{"compound": "tetragonal Ag5AlCl8", "space_group": "No. 119", "method": "r2SCAN+rVV10", "m_h (∥ ab) [m_0]": 2.6, "hole effective mass along c [m_0]": 2.1}
{"compound": "orthorhombic LiTl2PS4", "space_group": "No. 70", "method": "r2SCAN+rVV10", "effective mass of holes in the b direction [m_0]": 0.94, "a-axis hole effective mass [m_0]": 1.5, "hole effective mass along c [m_0]": 5.0}
{"compound": "monoclinic RbPb2P5O15", "space_group": "No. 7", "method": "r²SCAN", "effective hole mass m_h along the reciprocal axis a* [m_0]": 2.1, "hole effective mass along c [m_0]": 3.5, "effective mass of holes in the b direction [m_0]": 28}
{"compound": "tetragonal CaScS2F", "space_group": "No. 129", "method": "r²SCAN", "m_h (∥ ab) [m_0]": 0.94, "hole effective mass along c [m_0]": 30}
{"compound": "monoclinic NaCo2(SeO4)2(OH)·H2O", "space_group": "No. 8", "method": "r2SCAN+U", "effective mass of holes in the b direction [m_0]": 2.7, "hole effective mass m_h* at 6° from the (100) normal [m_0]": 4.8, "m_h at 6° to [001] [m_0]": 17}
{"compound": "Cs2Y2PaS6", "space_group": "C2/m", "method": "r2SCAN+rVV10", "a-axis hole effective mass [m_0]": 33}
{"compound": "Rb3NaU3S8", "space_group": "R-3m", "method": "r2SCAN+rVV10", "m_h (∥ ab) [m_0]": 6.5}
{"compound": "TlScGa2Br6", "space_group": "R3", "method": "r2SCAN+rVV10", "m_h (∥ ab) [m_0]": 0.84, "hole effective mass along c [m_0]": 1.6}
{"compound": "orthorhombic PtO2", "space_group": "No. 64", "method": "r2SCAN+rVV10", "effective mass of holes in the b direction [m_0]": 3.0, "a-axis hole effective mass [m_0]": 3.0, "hole effective mass along c [m_0]": 45}
{"compound": "Li4Y3AsS8", "space_group": "R-3m", "method": "r²SCAN", "m_h (∥ ab) [m_0]": 0.58, "hole effective mass along c [m_0]": 1.1}
{"compound": "trigonal Cs3RbHg2Cl8", "space_group": "No. 164", "method": "r2SCAN+rVV10", "m_h (∥ ab) [m_0]": 3.3, "hole effective mass along c [m_0]": 12}
{"compound": "monoclinic C4H6O6", "space_group": "No. 4", "method": "r2SCAN+rVV10", "effective mass of holes in the b direction [m_0]": 1.9, "hole mass along an axis tilted 6° from [10−1] [m_0]": 9.4, "hole mass along an axis tilted 19° from [101] [m_0]": 18}
{"compound": "orthorhombic CrAsTe", "space_group": "No. 29", "method": "r²SCAN", "effective mass of holes in the b direction [m_0]": 0.28, "a-axis hole effective mass [m_0]": 0.35, "hole effective mass along c [m_0]": 0.53}
{"compound": "monoclinic Sr6Sc2Al4O15", "space_group": "No. 5", "method": "r²SCAN", "hole effective mass m_h* at 17° from the (100) normal [m_0]": 6.2, "effective mass of holes in the b direction [m_0]": 6.5, "m_h at 17° to [001] [m_0]": 9.6}
{"compound": "monoclinic Sr2NpVO6", "space_group": "No. 14", "method": "r²SCAN", "m_h at 3° to [100] [m_0]": 0.94, "effective mass of holes in the b direction [m_0]": 0.96, "hole effective mass m_h* at 3° from the (001) normal [m_0]": 13}
{"compound": "triclinic C6H9CdCl2N3S", "space_group": "No. 2", "method": "r2SCAN+rVV10", "hole mass along an axis tilted 6° from [1−10] [m_0]": 6.0}
{"compound": "monoclinic Li3PaV2Te6", "space_group": "No. 12", "method": "r2SCAN+rVV10", "m_h at 19° to [001] [m_0]": 4.8, "hole effective mass m_h* at 19° from the (100) normal [m_0]": 5.5, "effective mass of holes in the b direction [m_0]": 9.2}
{"compound": "monoclinic K2IrH2F8", "space_group": "No. 14", "method": "r²SCAN", "hole effective mass along c [m_0]": 30, "effective mass of holes in the b direction [m_0]": 34}
{"compound": "monoclinic C6H18Si2Te", "space_group": "No. 15", "method": "r2SCAN+rVV10", "effective mass of holes in the b direction [m_0]": 3.1, "hole mass along an axis tilted 16° from [10−1] [m_0]": 3.2, "hole mass along an axis tilted 4° from [101] [m_0]": 8.2}
{"compound": "trigonal Tl6In3Br14", "space_group": "No. 143", "method": "r2SCAN+rVV10", "m_h (∥ ab) [m_0]": 20}
{"compound": "LaInPO", "space_group": "R-3m", "method": "r²SCAN", "m_h (∥ ab) [m_0]": 3.6, "hole effective mass along c [m_0]": 0.83}
{"compound": "tetragonal PbAlF5", "space_group": "No. 87", "method": "r²SCAN", "m_h (∥ ab) [m_0]": 23, "hole effective mass along c [m_0]": 2.2}
{"compound": "Ac2MgMoO6", "space_group": "P-1", "method": "r2SCAN+U", "hole mass along an axis tilted 9° from [1−10] [m_0]": 7.3, "hole mass along an axis tilted 13° from [111] [m_0]": 8.2, "hole effective mass m_h* at 11° from the (001) normal [m_0]": 14}
{"compound": "orthorhombic RbKUS4", "space_group": "No. 63", "method": "r2SCAN+rVV10", "effective mass of holes in the b direction [m_0]": 1.1, "hole effective mass along c [m_0]": 1.1, "a-axis hole effective mass [m_0]": 1.1}